DFT results

| Formula | Symmetry | Functional | Remark | Result |
|---|---|---|---|---|
| β-potassium chromate(VI) | - | rVV10 | - | unit cell volume 462.0 Å³; number of atoms in the cell 28 |
| tetragonal Sc4IrBi2 | No. 140 | MACE-MPA-0 (machine-learned potential) | - | cell volume V 691.2 Å³; number of formula units Z 4 |
| LaYS3 | R3c | DFT-r2SCAN | - | unit cell volume (hexagonal axes) 816.6 Å³; number of atoms in the cell 30; volume per atom 27.22 Å³ |
| Fe2PoCl8 | C2/m | r2SCAN+U+rVV10 | - | cell volume V 594.2 Å³; number of formula units Z 2 |
| K2Au | I4/mcm | DFT-r2SCAN | - | unit-cell volume 485.5 Å³; number of atoms in the cell 12 |
| rhombohedral NaRhS2 | No. 166 | r2SCANh | - | conventional cell volume (hexagonal axes, Z = 3) 210.4 Å³ |
| CrAsO4 | Cmcm | r2SCAN+U | - | unit cell volume 266.9 Å³; number of atoms in the cell 24; volume per atom 11.12 Å³ |
| LaLu2TiO6 | P3m1 | MACE-MPA-0 (machine-learned potential) | - | volume of the unit cell (10 atoms) 129.6 Å³ |
| tetragonal TiRuPdGa | No. 119 | TM | - | unit cell volume (Z = 2) 114.1 Å³ |
| Pt2Ni6GeSi7 | Pm | DFT-PBE | - | unit cell volume (16 atoms) 211.6 Å³ |
| tetragonal CuSnO2 | No. 99 | rev-vdW-DF2 | - | cell volume (Z = 1) 62.17 Å³ |
| trigonal Pb3Hg3S4Se2 | No. 156 | DFT-PBEsol | - | unit-cell volume (Z = 1) 369.6 Å³ |
| rhombohedral magnesium germanium nitride | No. 160 | PET-MAD-S 1.6 (machine-learned potential) | - | conventional cell volume (hexagonal axes) 143.3 Å³; number of formula units Z 3 |
| orthorhombic Ag2SnTe3 | No. 44 | r2SCAN+rVV10 | - | unit cell volume 395.2 Å³; number of atoms in the cell 12 |
| orthorhombic CoPtGeSi | No. 31 | DFT (LDA) | - | volume of the conventional unit cell 108.5 Å³; number of formula units Z 2 |
| cubic MgTaRu2 | No. 225 | SG4 | - | unit cell volume 237.9 Å³; number of formula units Z 4 |
| monoclinic YMnWO6 | No. 15 | PBE+U | - | cell volume V 461.2 Å³; number of atoms in the cell 36 |
| tetragonal MgBePo2 | No. 115 | DFT-PBEsol | - | volume of the unit cell (4 atoms) 120.8 Å³ |
| Hf3NbCN2 | I4mm | MACE-MPA-0 (machine-learned potential) | - | unit cell volume (14 atoms) 184.5 Å³ |
| orthorhombic Na2SbAsO6 | No. 74 | DFT-r2SCAN | - | unit cell volume 486.4 Å³; number of formula units Z 4 |
| orthorhombic molybdenum borocarbide | No. 63 | MACE-MPA-0 (machine-learned potential) | - | cell volume (Z = 4) 167.0 Å³ |
| rhombohedral CaGa3N3 | No. 160 | DFT-r2SCAN | - | volume of the unit cell (hexagonal axes, Z = 3) 267.1 Å³ |
| MgZnCl4 | I-4 | WC | doubtful: it relaxed to a cell whose proportions differ from the given one's by over 8% | unit cell volume 291.1 Å³; number of atoms in the cell 12 |
| orthorhombic NaMnVO4 | No. 62 | r2SCAN+U+rVV10 | - | unit cell volume (Z = 4) 341.6 Å³; volume per atom 12.20 Å³ |
| monoclinic Ca2Y3TiO8 | No. 8 | DFT-PBEsol | - | cell volume (28 atoms) 361.9 Å³; volume per atom 12.93 Å³ |
| triclinic Co(O2)F4 | No. 2 | r2SCAN+U+rVV10 | - | unit cell volume (Z = 1) 86.10 Å³ |
| monoclinic RbGa3Te4 | No. 8 | r2SCAN+rVV10 | - | unit cell volume 546.4 Å³; number of formula units Z 2; volume per atom 34.15 Å³ |
| trigonal CoNi2InSb | No. 156 | r2SCAN+rVV10 | - | unit cell volume (Z = 1) 75.79 Å³ |
| cubic Zr3TiSe | No. 221 | MACE-MPA-0 (machine-learned potential) | - | cell volume V 124.7 Å³; number of formula units Z 1 |
| orthorhombic CoNiB2 | No. 26 | PET-OMat-S (machine-learned potential) | - | conventional cell volume (Z = 2) 63.05 Å³ |
| orthorhombic Lu3Ir | No. 62 | DFT-r2SCAN | - | unit cell volume (16 atoms) 392.2 Å³ |
| CF-type monocalcium aluminate | - | DFT-PBEsol | - | cell volume V 263.9 Å³; number of formula units Z 4; volume per atom 9.425 Å³ |